Formula & Space group & Theory & DMFT plasma frequency from the optical conductivity below 0.5 eV [eV] \\
\hline
LaN$_8$Sr$_3$Ti$_4$ & No. 11 & r²SCAN+DMFT at 600 K with no U on the anions, paramagnetic, from the conductivity under 0.5 eV & 2.38 \\